Computed values

Compound  Space group  System  Theory  Remark  Result
rhombohedral Cd8SSeTe6  R3m, #160  -  hybrid DFT (HSE06)  -  computed largest gap near EF 1.119 eV; computed energy separation between the highest filled and lowest empty states 1.119 eV
orthorhombic CaPdAl  Pbcm, #57  -  DFT (r2SCAN)  -  bulk modulus 68 GPa
monoclinic Tl3MnCr2S6  C2/m, #12  -  DFT (r2SCAN)  -  modulus of the chromium nuclear quadrupole coupling e²Qq/h 3.11 MHz; highest nuclear quadrupole resonance frequency of chromium 1.56 MHz
monoclinic C7H5CuN6S  P2_1/c, #14  -  r2SCAN+rVV10 shifted to the HSE06 gap  -  589 nm refractive index for polarization 43° off the c-axis 1.68; RI at 589 nm (along b) 2.31; index of refraction at 589 nm along a principal axis tilted 30° from a 2.39
monoclinic Ba2Pt3O8  C2/m, #12  conduction electrons  r2SCAN+SOC  The undoped crystal's own electrons and holes change the coefficient by 10 μV/K or more up to 10¹⁸ per cm³ at 900 K, and the second set's often at heavier doping and lower temperature too. Those values hang on the gap, and on giving electrons and holes the same relaxation time. r2SCAN usually makes a gap too narrow. HSE06 gives these bands a gap of 2.56 eV  thermoelectric power at 300 K and a carrier density of 1e+18 cm⁻³ -698 μV/K; thermoelectric power at 300 K and a carrier density of 1e+19 cm⁻³ -499 μV/K; thermoelectric power at 300 K and a carrier density of 1e+20 cm⁻³ -302 μV/K; thermoelectric power at 300 K and a carrier density of 1e+21 cm⁻³ -114 μV/K
rhombohedral Ni3AuS4  R-3m, #166  u: 9.5, double counting: fixed, bands: pbesol, kelvin: 600  PBEsol+DMFT at 600 K with U = 9.5 eV and a fixed double counting  -  proportion of states on the magnetic ions at the poorer edge of the DMFT band gap, defined as 0 if the gap is absent or set by a broad band 0.00 %
tetragonal Pt5Cu4Zn  P4/mmm, #123  -  DFT (r2SCAN)  -  average interband dielectric loss factor ε″ over the 800–2500 nm band 31
tetragonal Hf2RuAu3  P4mm, #99  -  DFT (r2SCAN)  -  C11 224 GPa; C12 174 GPa; C13 135 GPa; C33 304 GPa; C44 72.9 GPa; C66 128 GPa
sinoite (Si2ON2)  -  conduction electrons  PBEsol on HSE06 bands  -  multivalley density of states effective mass (300 K) 0.46 m_0; effective DOS at 300 K 0.79 ×10¹⁹ per cm³; modelled thermoelectric power at 1 × 10¹⁸ carriers/cm³ and 300 K -340 μV/K; highest model-predicted power factor (PF) at 300 K 9.2 μW/(cm K²); high-frequency dielectric constant 3.10; static dielectric constant ε0 5.9
hexagonal NdPdP  P6_3/mmc, #194  -  DFT (r2SCAN)  -  ε″ (interband, 0.5 eV) 2.8; ε″ (interband, 0.75 eV) 2.3; ε″ (interband, 1 eV) 2.5; ε″ (interband, 1.25 eV) 8.5; ε″ (interband, 1.5 eV) 29; ε″ (interband, 2 eV) 18
tetragonal CaPtSiGe2  I4mm, #107  +1.2% biaxial strain in the (110) plane  PET-OMat-S (machine-learned potential)  -  V/N 19.7 Å³ per atom
tetragonal Sc2RuSnC  P4/mmm, #123  -  DFT (r2SCAN)  -  reflectance dip wavelength 550 nm; R_min at the reflectivity dip 43 %
orthorhombic Ti3V3Au2  Pmm2, #25  -  DFT (r2SCAN)  -  crystallographic density Dx 9.22 g/cc
Ni2PdSb6  P-31m  -  DFT (r2SCAN)  -  DOS(EF) (with SOC) 0.35 per eV per atom
kotoite-type Co3(BO3)2  -  (0 0 1)-oriented surface, terminated by Co over 2 O, from the bulk band edges  hybrid DFT (HSE06)  -  surface ionization potential (IP) 6.25 eV
DyAgSn  P63mc  -  DFT (r2SCAN)  -  bare intraband plasma frequency ħω_p 1.91 eV; unscreened plasma energy (minimum over polarisation directions) 1.33 eV; lowest plasmon energy 13.10 eV; percentage of solar radiation absorbed by an opaque slab 50 %; luminous transmittance of a 10 nm thick film 18 %; hyperbolic bandwidth 0.02 eV
amorphous SiO2/HfO2 gate stack with 50% Ti–50% W oxide dipole layer  -  -  DFT (r2SCAN)  a learned potential made the glass  gate threshold voltage shift -0.143 V; added stack thickness Δt 3.45 Å; energy per cation with respect to the bulk crystalline oxide 0.087 eV
orthorhombic Cs2PdSb2  Cmcm, #63  -  r2SCAN+SOC  The undoped crystal's own electrons and holes change the coefficient by 10 μV/K or more up to 10¹⁹ per cm³ at 900 K, and the second set's often at heavier doping and lower temperature too. Those values, of which some even have their sign reversed, hang on the gap, and on giving electrons and holes the same relaxation time. HSE06 gives these bands a gap of 1.23 eV  intrinsic thermopower at 600 K with a scattering rate proportional to the density of states -654 μV/K; intrinsic thermopower at 900 K with a scattering rate proportional to the density of states -488 μV/K
orthorhombic Ta3Ru4Cu  Pmmm, #47  -  DFT (r2SCAN)  -  DOS(EF) (with SOC) 0.27 per eV per atom; spin-orbit-corrected cohesive energy E_coh 6.72 eV atom⁻¹
cubic Na6O(SO4)2  Fm-3m, #225  -  DFT (r2SCAN)  -  √⟨u²⟩ per Cartesian component for Na at 298 K 0.119 Å; √⟨u²⟩ per Cartesian component for S at 298 K 0.089 Å; √⟨u²⟩ per Cartesian component for O at 298 K 0.119 Å
monoclinic Cu2CdGeSe3S  Cm, #8  -  DFT (r2SCAN)  -  frequency ω of the strongest infrared-active mode 337 cm⁻¹; band strength A of the most intense IR absorption 293 km/mol; total IR intensity 1300 km/mol; highest polar longitudinal optical phonon frequency 349 cm⁻¹
Ge4SeS3  P-1  -  r2SCAN+rVV10  -  nearest-neighbour Ge–S distance 2.41 Å; nearest-neighbour Ge–Se distance 2.54 Å
amorphous Si0.65P0.17B0.13Y0.05O2  -  -  r2SCAN+rVV10  a learned potential made the glass  dens. 2.400 g/cc; Young's modulus 58.179 GPa; mean coordination of the cations 3.946; mean bond length 1.618 Å; ΔE_form -2.820 eV atom⁻¹
BaSrRhO3  C2/m  at 300 K  DFT (r2SCAN)  -  frequency at which the normalised accumulated lattice thermal conductivity reaches 50% 57 cm⁻¹; frequency at which the normalised accumulated lattice thermal conductivity reaches 90% 198 cm⁻¹